According to rVV10, HoAu2 [I4/mmm, #139] has a cell volume (6 atoms) of 128.8 Å³. At the r2SCAN level, ScOsO4 [P21/c] shows a volume of the conventional unit cell (Z = 2) of 137.0 Å³ and a volume per atom of 11.42 Å³. At the PET-MAD-S 1.6 (machine-learned potential) level, ZrTa2C3 [C2/m, #12] shows a cell volume V of 281.5 Å³, a number of formula units Z of 4 and a volume per atom of 11.73 Å³. According to r2SCANh, KCo2Se3 [P21/m, #11] has a unit cell volume (Z = 2) of 272.3 Å³. According to PBEsol, GdZnGa [P63/mmc, #194] has a cell volume of 119.1 Å³, a number of formula units Z of 2 and a volume per atom of 19.84 Å³. At the r2SCAN level, AgZn3ScO5 [R3m] shows a volume of the unit cell (hexagonal axes, 30 atoms) of 378.9 Å³. At the MACE-MPA-0 (machine-learned potential) level, MgCdZn2O4 [Pm, #6] shows a conventional cell volume (8 atoms) of 107.1 Å³ and a volume per atom of 13.38 Å³. According to HSE06+D3, Ta2O5 (tantala) [C2/m, #12] has a conventional cell volume of 190.4 Å³ and a number of formula units Z of 2. According to PET-MAD-S 1.6 (machine-learned potential), Al3MoC4 [R-3m] has a conventional cell volume (hexagonal axes, Z = 3) of 233.4 Å³ and a volume per atom of 9.723 Å³. According to r2SCAN, AgF (silver(I) fluoride) [Pmmn, #59] has a unit cell volume (Z = 6) of 171.6 Å³. At the WC level, Zr2RuPd [Fm-3m, #225] shows a unit cell volume of 280.6 Å³ and a number of atoms in the cell of 16. At the r2SCAN level, SrBeF4 (strontium fluoroberyllate) [I41/a, #88] shows a unit cell volume (24 atoms) of 294.0 Å³. At the EAM (force field) level, Co5PdNi2 [R3m, #160] shows a volume of the unit cell (hexagonal axes) of 280.3 Å³ and a number of formula units Z of 3. According to PBEsol, W3Ir [Pm-3n, #223] has a volume of the unit cell of 122.8 Å³ and a number of formula units Z of 2. At the LDA level, Rh (rhodium metal) shows a unit cell volume of 53.01 Å³ and a number of atoms in the cell of 4. According to PBEsol, PbZrO3 (PZO) [Amm2, #38] has a unit cell volume of 144.6 Å³ and a number of formula units Z of 2. According to PBEsol, Sr7In3N2 [Cmmm, #65] has a unit cell volume of 696.2 Å³ and a number of formula units Z of 2. According to r2SCAN, La2Zn2Sn [Immm, #71] has a volume of the unit cell of 256.0 Å³ and a number of atoms in the cell of 10. According to r2SCAN+rVV10, HgCd3S4 [P-43m, #215] has a volume of the conventional unit cell of 201.2 Å³ and a number of formula units Z of 1. At the PBE level, Lu2AlGaO6 [Cm] shows a unit cell volume (20 atoms) of 242.1 Å³ and a volume per atom of 12.10 Å³. At the PET-OMat-S (machine-learned potential) level, SrAu3Ga2 [P6/mmm, #191] shows a cell volume V (Z = 1) of 127.1 Å³ and a volume per atom of 21.19 Å³. At the PBEsol level, SnGeHf2O8 [Cmm2, #35] shows a volume of the unit cell of 282.4 Å³ and a number of formula units Z of 2. According to r2SCAN+D3(BJ), CaY2F8 [C2/m, #12] has a unit-cell volume of 335.0 Å³, a number of formula units Z of 2 and a volume per atom of 15.23 Å³. At the PBE level, BaIn4Si3 [P4/mmm, #123] shows a unit-cell volume (8 atoms) of 211.1 Å³ and a volume per atom of 26.39 Å³.